Simulation summary

MgCoTe3 (Pmn21) was studied in r2SCAN+rVV10, where its density equals 6.54 g/cm³, its energy above competing phases equals 60 meV/atom, its cohesive energy equals 3.33 eV/atom and its states at Fermi level equals 0.18 per eV per atom.

Within DFT-r2SCAN, In2SiO5 (C2/c) is found to have a density of 5.62 g/cm³, an energy above competing phases of 18 meV/atom and a cohesive energy of 5.25 eV/atom.

Within DFT-r2SCAN, La6P2SbAs3 (Cm) is found to have a density of 5.720 g/cm³, a mean distance to the nearest neighbour of 3.075 Å, a lattice constant a of 22.86 Å, a lattice constant b of 4.391 Å, a lattice constant c of 7.616 Å and a β of the conventional cell of 109.4 °.

Te48Sb23Ag15Ge14 glass was studied in r2SCAN+rVV10 (remark: a learned potential made the glass), where its density equals 6.230 g/cm³, its Young's modulus equals 28.723 GPa, its mean coordination equals 3.457, its mean bond length equals 2.827 Å and its formation energy equals 0.029 eV/atom.

Within a learned potential, amorphous Ge40Si19Te32.8S8.2 is found to have a density of 4.513 g/cm³, a number density of 34.458 atoms/nm³ and a mean coordination of 3.213.

Mg4Bi2O (I4/mmm) was studied in DFT-r2SCAN, where its density equals 6.210 g/cm³, its mean distance to the nearest neighbour equals 2.421 Å, its lattice constant a equals 4.405 Å, its lattice constant c equals 14.64 Å and its mean distance from the Mg site to its first shell of neighbours equals 2.200 Å.

Zr3TiO8 (Fmm2) was studied in DFT-r2SCAN, where its density equals 5.62 g/cm³ and its cohesive energy equals 7.32 eV/atom.

Within r2SCAN+rVV10, CeB (Cmcm) is found to have a density of 6.35 g/cm³, a cohesive energy of 5.66 eV/atom and a states at Fermi level of 1.215 per eV per atom.

When NaAgF4 (KBrF4 type, I4/mcm) is measured, the density is 4.23 g/cm³ (powder, X-ray density). NaAgF4 (Cmc21) was studied in r2SCAN+rVV10, where its density equals 4.31 g/cm³, its energy above competing phases equals 62 meV/atom and its cohesive energy equals 3.15 eV/atom.

WIr (Pmma) was studied in DFT-r2SCAN, where its density equals 20.89 g/cm³, its energy above competing phases equals 100 meV/atom, its cohesive energy equals 7.75 eV/atom and its states at Fermi level equals 0.59 per eV per atom.

MoCoPt2 (Pmmn) was studied in DFT-r2SCAN, where its density equals 15.92 g/cm³, its energy above competing phases equals 59 meV/atom, its cohesive energy equals 5.66 eV/atom and its states at Fermi level equals 0.57 per eV per atom.

LuScS2O6ClF (Pm) was studied in DFT-r2SCAN, where its density equals 3.691 g/cm³, its mean distance to the nearest neighbour equals 1.745 Å, its lattice constant a equals 4.790 Å, its lattice constant b equals 6.650 Å, its lattice constant c equals 6.169 Å and its β of the conventional cell equals 95.90 °.

BaSrAu2P2 (P-3m1) was studied in DFT-r2SCAN, where its density equals 7.713 g/cm³, its mean distance to the nearest neighbour equals 2.804 Å, its lattice constant a equals 4.389 Å, its lattice constant c equals 8.787 Å and its mean distance from the Au site to its 3 nearest neighbours equals 2.534 Å.

Within DFT-r2SCAN, β-K3AlF6 (I4/m) is found to have a density of 2.84 g/cm³.

In experiments on LaC2 (I4/mmm), the density is 5.29 g/cm³ (tetragonal, 298 K). Within DFT-r2SCAN, tetragonal LaC2 (I4/mmm) is found to have a density of 5.26 g/cm³, an energy above competing phases of -16 meV/atom, a cohesive energy of 6.71 eV/atom and a states at Fermi level of 0.33 per eV per atom.

Within r2SCAN+rVV10, HfO2–MgO glass (75 mol% HfO2, 25 mol% MgO) (remark: a learned potential made the glass) is found to have a density of 8.39 g/cm³.

Within DFT-r2SCAN, Co3Ir5 (C2/c) is found to have a density of 17.97 g/cm³, a cohesive energy of 6.18 eV/atom and a states at Fermi level of 0.89 per eV per atom.

Al2O3–HfO2 glass (40.8 mol% Al2O3, 59.2 mol% HfO2) was studied in r2SCAN+rVV10 (remark: a learned potential made the glass), where its density equals 6.390 g/cm³, its Young's modulus equals 170.347 GPa, its mean coordination of the cations equals 5.423, its mean bond length equals 1.959 Å and its formation energy equals -3.453 eV/atom.

Within r2SCAN+rVV10, MgPdAl (Pnma) is found to have a density of 5.30 g/cm³, an energy above competing phases of 25 meV/atom, a cohesive energy of 3.96 eV/atom and a states at Fermi level of 0.31 per eV per atom.

Within DFT-r2SCAN, ScRuSn2 (P42/mnm) is found to have a density of 7.24 g/cm³, an energy above competing phases of 217 meV/atom, a cohesive energy of 4.49 eV/atom and a states at Fermi level of 0.78 per eV per atom.

Within DFT-r2SCAN, Sr3BiO6 (R-3) is found to have a density of 5.40 g/cm³, an energy above competing phases of 91 meV/atom, a cohesive energy of 4.65 eV/atom and a states at Fermi level of 0.70 per eV per atom.

Within DFT-r2SCAN, Fe14AlGe (Cmmm) is found to have a density of 7.66 g/cm³, an energy above competing phases of 30 meV/atom, a cohesive energy of 4.60 eV/atom and a states at Fermi level of 0.53 per eV per atom.

Within DFT-r2SCAN, Cr3GaC (Cmcm) is found to have a density of 6.66 g/cm³, a cohesive energy of 4.22 eV/atom and a states at Fermi level of 0.568 per eV per atom.

Within r2SCAN+D3(BJ), C6H5FN2 (P-1) is found to have a density of 1.472 g/cm³, a mean distance to the nearest neighbour of 1.124 Å, a lattice constant a of 5.950 Å, a lattice constant b of 6.957 Å, a lattice constant c of 7.782 Å and a mean distance from the F site to its first shell of neighbours of 1.021 Å.